| Crystal | Space group | Theory | Result |
|---|---|---|---|
| Al$_3$Ca$_3$Ga$_2$ | P6$_3$/mmc | r²SCAN | states at the Fermi level per eV per atom of its element (Ca 3d) 0.30; states at the Fermi level per eV per atom of its element (Ga 4s) 0.039; states at the Fermi level per eV per atom of its element (Ga 4p) 0.42; states at the Fermi level per eV per atom of its element (Al 3p) 0.24 |
| Sr3Au4Ga4 | Immm | r²SCAN | states at the Fermi level per eV per atom of its element (Sr 4d) 0.51; states at the Fermi level per eV per atom of its element (Au 5d) 0.096; states at the Fermi level per eV per atom of its element (Ga 4s) 0.063; states at the Fermi level per eV per atom of its element (Ga 4p) 0.68 |
| C$_3$Hf$_4$S$_3$Sc$_2$ | C2/c | r²SCAN | states at the Fermi level per eV per atom of its element (Sc 3d) 0.53; states at the Fermi level per eV per atom of its element (Hf 5d) 0.66; states at the Fermi level per eV per atom of its element (C 2p) 0.075; states at the Fermi level per eV per atom of its element (S 3p) 0.058 |
| Co$_2$La$_3$N$_3$Si$_2$ | I4/mmm | r²SCAN | states at the Fermi level per eV per atom of its element (La 5d) 0.26; states at the Fermi level per eV per atom of its element (La 4f) 0.045; states at the Fermi level per eV per atom of its element (Co 3d) 0.75; states at the Fermi level per eV per atom of its element (Si 3p) 0.16; states at the Fermi level per eV per atom of its element (N 2p) 0.11 |
| MoNbNi$_{14}$ | P4/mmm | r²SCAN | states at the Fermi level per eV per atom of its element (Nb 4d) 0.28; states at the Fermi level per eV per atom of its element (Mo 4d) 0.77; states at the Fermi level per eV per atom of its element (Ni 3d) 1.01 |
| HPu$_3$Sn | Pm$\bar{3}$m | r²SCAN | states at the Fermi level per eV per atom of its element (Pu 6d) 0.24; states at the Fermi level per eV per atom of its element (Pu 5f) 3.69; states at the Fermi level per eV per atom of its element (Sn 5s) 0.009; states at the Fermi level per eV per atom of its element (Sn 5p) 0.12; states at the Fermi level per eV per atom of its element (H 1s) 0.002 |
| Ca$_2$MgNSb | P4/mmm | r²SCAN | states at the Fermi level per eV per atom of its element (Ca 3d) 0.004; states at the Fermi level per eV per atom of its element (Sb 5s) 0.001; states at the Fermi level per eV per atom of its element (Sb 5p) 0.020; states at the Fermi level per eV per atom of its element (N 2p) 0.003 |
| GaMgSc | P6$_3$/mmc | r²SCAN | states at the Fermi level per eV per atom of its element (Sc 3d) 1.19; states at the Fermi level per eV per atom of its element (Ga 4s) 0.006; states at the Fermi level per eV per atom of its element (Ga 4p) 0.45 |
| Cu$_4$IrZn$_4$ | I4/mmm | r²SCAN | states at the Fermi level per eV per atom of its element (Ir 5d) 0.69; states at the Fermi level per eV per atom of its element (Cu 3d) 0.086; states at the Fermi level per eV per atom of its element (Zn 3d) 0.010 |
| Gd5Mg3 | P4/mmm | r²SCAN | states at the Fermi level per eV per atom of its element (Gd 5d) 0.78; states at the Fermi level per eV per atom of its element (Gd 4f) 0.033 |
| Ag$_3$AuBa$_4$ | Pm | r²SCAN | states at the Fermi level per eV per atom of its element (Ba 5d) 0.84; states at the Fermi level per eV per atom of its element (Ag 4d) 0.024; states at the Fermi level per eV per atom of its element (Au 5d) 0.038 |
| CuIn$_3$Ni | Imma | r²SCAN | states at the Fermi level per eV per atom of its element (Ni 3d) 0.39; states at the Fermi level per eV per atom of its element (Cu 3d) 0.070; states at the Fermi level per eV per atom of its element (In 5s) 0.063; states at the Fermi level per eV per atom of its element (In 5p) 0.25 |
| Ba$_7$BiTe$_5$ | Cmcm | r2SCAN+rVV10 | states at the Fermi level per eV per atom of its element (Ba 5d) 0.26; states at the Fermi level per eV per atom of its element (Bi 6s) 0.005; states at the Fermi level per eV per atom of its element (Bi 6p) 0.062; states at the Fermi level per eV per atom of its element (Te 5s) 0.002; states at the Fermi level per eV per atom of its element (Te 5p) 0.013 |
| C$_{15}$Pr$_{12}$Re$_5$ | P$\bar{6}$2m | r²SCAN | states at the Fermi level per eV per atom of its element (Pr 5d) 0.33; states at the Fermi level per eV per atom of its element (Re 5d) 0.22; states at the Fermi level per eV per atom of its element (C 2p) 0.077 |
| Ti4GaAlO2 | P-6m2 | r²SCAN | states at the Fermi level per eV per atom of its element (Ti 3d) 1.08; states at the Fermi level per eV per atom of its element (Ga 4s) 0.007; states at the Fermi level per eV per atom of its element (Ga 4p) 0.091; states at the Fermi level per eV per atom of its element (Al 3p) 0.083; states at the Fermi level per eV per atom of its element (O 2p) 0.16 |
| NiPt12Cu3 | P4/mmm | r²SCAN | states at the Fermi level per eV per atom of its element (Ni 3d) 1.29; states at the Fermi level per eV per atom of its element (Pt 5d) 0.80; states at the Fermi level per eV per atom of its element (Cu 3d) 0.23 |